## Tl₂CuAgS₄ (space group #82)
DFT-r2SCAN results
atomic volume: 23.9 A^3/atom

## NdCuO2 (space group R-3m), at 300 K
DFT-r2SCAN results
median mean free path (MFP) of heat-conducting phonons: 30 nm
median speed of heat-carrying phonons: 2.7 km s⁻¹
median τ of heat-carrying phonons: 9.2 ps

## AuRb₃Ge₄ (space group #59)
DFT-r2SCAN results
phonon free energy Fph(50 K): 17 meV per atom
phonon free energy Fph(100 K): 8 meV per atom
phonon free energy Fph(200 K): -25 meV per atom
phonon free energy Fph(298 K): -69 meV per atom
phonon free energy Fph(600 K): -249 meV per atom
phonon free energy Fph(1000 K): -548 meV per atom

## NbSe₂ (space group #186)
vdW-DF3-opt2 results
net magnetic moment μ: 0.00 μ_B/atom

## ScTiN (space group Pnma), (100) surface, 10.6 Å film
DFT-PBEsol results
remark: doubtful: the cells may differ in a second way, such as a distortion that only some of them made, so their differences needn't come from the stated change
E_vac − EF: 3.40 eV

## VPaN₃ (space group #62)
DFT-r2SCAN results
bulk modulus K: 244 GPa

## Co₃Ni (space group #123)
vdW-DF2 results
atomic volume: 11.8 A^3/atom

## W₅Ta₃ (space group #123), (110) slab, thickness t = 11.3 Å
HISS results
E_vac − EF: 5.01 eV